DFT results

When Ca6AuGa5 (Cmmm, no. 65) is calculated with DFT (r2SCAN), the mean Bader atomic volume of calcium is 14.6 Å^3, the mean Bader atomic volume of gold is 36.0 Å^3 and the mean Bader atomic volume of gallium is 33.2 Å^3.
We ran DFT (r2SCAN) on Sc6Ag3Zn (P21/m, no. 11) and found that its plasma energy is 1.60 eV, its root mean square (RMS) electron velocity on the Fermi surface is 1.57 ×10⁵ m/s, its bulk resistivity × electron mean free path is 33.6 ×10⁻¹⁶ Ω m², its minimum plasma energy ħω_p is 1.41 eV, its maximum Drude plasma frequency is 1.72 eV and its ρ × λ (best axis) is 29.3 ×10⁻¹⁶ Ω m².
When Tl3U3TcS8 (R-3m) is calculated with r2SCAN+rVV10, the net magnetic moment μ is 0.00 μB per atom.
When electrons in BiGa2O2(AsO4) (C2/c) is calculated with HSE06 + SOC, the maximum power factor divided by relaxation time at 300 K is 3.3 ×10¹⁰ W/(m K² s), the maximum power factor divided by relaxation time at 600 K is 8.8 ×10¹⁰ W/(m K² s) and the maximum power factor divided by relaxation time at 900 K is 15 ×10¹⁰ W/(m K² s).
We ran hybrid DFT (HSE06) on KV(CO3)2 (P-1, no. 2) and found that its theoretical lowest direct bandgap is 3.26 eV.
When Cs2HgPdCl6 (I4/mmm) is calculated with r2SCAN and r2SCAN+rVV10, the highest infrared-active longitudinal optical mode frequency is 339 1/cm.
We ran DFT (r2SCAN) on Sr2Pt4Al3Sn (P-4m2) and found that its DOS(E_F) is 0.45 per eV per atom.
We ran r2SCAN+rVV10 on Ge3SiC4 (P-6m2) and found that its directionally averaged hole effective mass (harmonic mean) is 0.654 mₑ.
When HfIr4Zn2Ga (P4/mmm, no. 123) is calculated with DFT (r2SCAN), the bulk modulus is 237 GPa.
When YSc2Zr2 (P4/mbm, no. 127) is calculated with DFT (r2SCAN), the theoretical band gap is 0.00 eV.
When Rb2LiFeF6 (Fm-3m, no. 225) is calculated with r2SCAN+U, the formation energy is -2.98 eV/atom.
When the (001) surface of NaTbO2 (I41/amd) is calculated with DFT (r2SCAN), the surface energy γ is 0.87 J m-2.
We ran DFT (PBEsol) on Mn3SnGe2 (P6/mmm, no. 191) and found that its transverse sound velocity v_t of the polycrystalline aggregate is 3.390 km/s and its Debye temperature Θ_D from the average sound velocity is 449.9 K.
When ordered Cs0.5K0.5MgSb0.25As0.75 (I4mm, no. 107) (-1.5% biaxial strain in the (001) plane) is calculated with mBJ, the theoretical band gap is 2.12 eV.
We ran DFT (r2SCAN) on Lu2HfO5 (Cmcm, no. 63) and found that its directionally averaged hole effective mass (harmonic mean) is 1.676 mₑ.
We ran r2SCAN with HSE06 band edges on a vacancy on the thallium sublattice in KTlO2 (R-3m, no. 166) and found that its E(2+/+) - E_VBM is 0.88 eV and its E_CBM - E(2+/+) is 1.19 eV.